Simulation summary

LaAsTe (Pnma, #62) by r2SCAN => cell volume 347.3 Å³, number of formula units Z 4
Ca2ScTaO6 (P4/mmm) by r2SCAN => cell volume 129.3 Å³, number of formula units Z 1
BaPb(BO3)2 (R-3) by HSE06 => cell volume (hexagonal axes) 409.2 Å³, number of atoms in the cell 30
Sn (Pm-3n) by PET-OMat-S (machine-learned potential) => cell volume 225.7 Å³, number of atoms in the cell 8
CdCu2Zn2Se5 (R3m) by HSE06 => cell volume (hexagonal axes, 30 atoms) 692.5 Å³, volume per atom 23.08 Å³
CoRu₃ (Pmm2, #25) by BLYP => cell volume 54.78 Å³, number of atoms in the cell 4
platinum(IV) selenide (PtSe₂) (P3̄m1, #164) by PBE0 (remark: it relaxed far from the starting structure) => cell volume (Z = 1) 78.36 Å³
Co₇InO₁₂ (Im3̄, #204) by PBE+U => cell volume (Z = 2) 366.0 Å³
Cr3C2 (Pnma) by r2SCAN => cell volume (Z = 4) 178.2 Å³
UAg₂F₈ (I4/mmm, #139) by HISS => cell volume 376.6 Å³, number of formula units Z 2, volume per atom 17.12 Å³
Ag2AuTlTiS4 (P-42m) by vdW-DF-cx => cell volume (Z = 1) 222.1 Å³
rock salt barium monotelluride by PBE => cell volume (8 atoms) 353.2 Å³
SnBaTeS (P4mm, #99) by r²SCAN+rVV10 => cell volume (Z = 1) 138.0 Å³, volume per atom 34.49 Å³
boron monoarsenide (BAs) (R3̄m, #166) by PBEsol => cell volume (hexagonal axes) 165.9 Å³, number of atoms in the cell 12
AlGaPd₂Co₂Mn₂ (P4̄m2, #115) by r2SCAN => cell volume 105.8 Å³, number of atoms in the cell 8, volume per atom 13.23 Å³
Cu₂BeBr₄ (I4̄2m, #121) by M06-SX => cell volume (Z = 2) 331.1 Å³, volume per atom 23.65 Å³